Calculated properties

Compound & Space group & Theory & Result & expt. \\
\hline
Nb2Ni2GeSi & P4mm & PBEsol+DMFT & electronic specific heat coefficient 15.084 mJ/(mol K²) & - \\
Cu$_3$Si (copper silicide) & P6$_3$/mmc & PET-MAD, by thermodynamic integration & melting temperature T$_m$ calculated with a foundation potential 888 K; heat of fusion by a universal potential 37.2 kJ/mol; volume change on melting (universal potential) 4.5 % & Cu3Si (hexagonal): melting point 1123 K \\